Computed values

Calculations on Ba3CdO4 [Cmmm] with HSE06 yield a unit cell volume of 313.5 Å³, a number of atoms in the cell of 16 and a volume per atom of 19.59 Å³.
Calculations on chalcopyrite BCuTe2 with r²SCAN yield a unit cell volume (Z = 4) of 346.2 Å³.
With LAK, we obtain for Ag3In [P-3m1] a unit cell volume of 83.83 Å³, a number of formula units Z of 1 and a volume per atom of 20.96 Å³.
Calculations on pyrite-type O2Si [Pa-3] with PBEsol yield a unit cell volume (Z = 4) of 88.41 Å³.
With SevenNet-0 (machine-learned potential), we obtain for BiO6Pb2Ta [Amm2] a unit cell volume (Z = 2) of 354.9 Å³ and a volume per atom of 17.74 Å³.
With r²SCAN, we obtain for Na2PtF6 [P42/mnm] a unit cell volume of 250.0 Å³ and a number of formula units Z of 2.
With PBEsol, we obtain for TiAlCu6 [Pmm2] a unit cell volume (8 atoms) of 97.16 Å³ and a volume per atom of 12.15 Å³.
With PET-OMat-S (machine-learned potential), we obtain for Sc4Pt3Ge [Pmm2] a unit cell volume of 152.8 Å³, a number of formula units Z of 1 and a volume per atom of 19.09 Å³.